TiGeSb (space group P4/nmm) / r²SCAN / real part of the dielectric function at 633 nm 22 / imaginary part of the dielectric function at 633 nm 24
hexagonal Al3CuHf3IrRh (space group P-6) / r²SCAN / real part of the dielectric function at 633 nm -1.3 / imaginary part of the dielectric function at 633 nm 25
rhombohedral GeSbZr2 (space group R-3m) / r²SCAN / real part of the dielectric function at 633 nm 7.9 / imaginary part of the dielectric function at 633 nm 22
rhombohedral Pd4Sc3 (space group R-3) / r²SCAN / real part of the dielectric function at 633 nm -0.90 / imaginary part of the dielectric function at 633 nm 10
cubic Cu3LaNi4O12 (space group Im-3) / r²SCAN+U / real part of the dielectric function at 633 nm 1.7 / imaginary part of the dielectric function at 633 nm 7.9
Ti4In3 (space group P6/mmm) / r²SCAN / real part of the dielectric function at 633 nm 0.17 / imaginary part of the dielectric function at 633 nm 19
orthorhombic Ca4PtSn3 (space group Pmm2) / r²SCAN / real part of the dielectric function at 633 nm 5.3 / imaginary part of the dielectric function at 633 nm 15
tetragonal AgAu2Cu (space group I4/mmm) / r²SCAN / real part of the dielectric function at 633 nm -11 / imaginary part of the dielectric function at 633 nm 4.1
monoclinic Ga3La3Zn8 (space group C2/m) / r²SCAN / real part of the dielectric function at 633 nm -8.3 / imaginary part of the dielectric function at 633 nm 27
rhombohedral Nb6O21Sr7 (space group R-3) / r²SCAN / real part of the dielectric function at 633 nm 2.8 / imaginary part of the dielectric function at 633 nm 0.11
orthorhombic CuLa3N (space group Pnma) / r²SCAN / real part of the dielectric function at 633 nm -6.2 / imaginary part of the dielectric function at 633 nm 15
orthorhombic C2Hf3N (space group Immm) / r²SCAN / real part of the dielectric function at 633 nm 1.6 / imaginary part of the dielectric function at 633 nm 5.2
NiPt2Zn (space group Cmmm) / r²SCAN / real part of the dielectric function at 633 nm -6.6 / imaginary part of the dielectric function at 633 nm 21
MnAgAuAl (space group F-43m) / r²SCAN / real part of the dielectric function at 633 nm -7.2 / imaginary part of the dielectric function at 633 nm 6.8
Sr2In3Ga (space group Cm) / r²SCAN / real part of the dielectric function at 633 nm 8.0 / imaginary part of the dielectric function at 633 nm 31
hexagonal BaCaSn (space group P-62m) / r²SCAN / real part of the dielectric function at 633 nm 6.0 / imaginary part of the dielectric function at 633 nm 20